DFT results

- Zr6PtIn (Pm-3): LDA cell volume (Z = 1) 158.4 Å³
- MnFeGa (P63/mmc): r²SCAN unit cell volume (6 atoms) 80.10 Å³
- Zn2CdO3 (Immm): PBEsol cell volume (Z = 2) 148.0 Å³
- Cu16ZnGa15Se16S15I (P1): r²SCANh unit cell volume (Z = 1) 1308 Å³, volume per atom 20.43 Å³
- ScGa3N4 (Cm): r²SCAN conventional cell volume 194.6 Å³, number of formula units Z 2
- r-BN (R3m): vdW-DF2 unit cell volume (hexagonal axes) 57.42 Å³, number of atoms in the cell 6
- SrAl2Sb2 (R-3m): r²SCAN cell volume (hexagonal axes) 452.9 Å³, number of formula units Z 3
- ZnAsS3 (C2/m): PET-MAD-S 1.6+D3(BJ) (machine-learned potential) unit-cell volume (20 atoms) 412.6 Å³
- BaInSiH (P3m1): r²SCAN conventional cell volume (4 atoms) 93.80 Å³, volume per atom 23.45 Å³
- LaIrP (I41md): r²SCAN volume of the unit cell (Z = 4) 247.7 Å³, volume per atom 20.64 Å³
- PbHfO4 (P21212): HSE06 volume of the unit cell (Z = 2) 154.0 Å³
- Nb2V5Cu3 (P-3m1): r²SCAN volume of the conventional unit cell 1121 Å³, number of formula units Z 8
- ZrTaZn4 (F-43m): HSE12s cell volume V 383.3 Å³, number of atoms in the cell 24, volume per atom 15.97 Å³
- RuPdGe2 (P21): PET-OMat-S (machine-learned potential) volume of the unit cell (Z = 2) 120.0 Å³
- Pb4C3Ge (R3m): LDA unit cell volume (hexagonal axes) 475.7 Å³, number of formula units Z 3, volume per atom 19.82 Å³
- Re3Ir5 (Pmm2): MACE-MPA-0 (machine-learned potential) cell volume (Z = 1) 116.5 Å³, volume per atom 14.57 Å³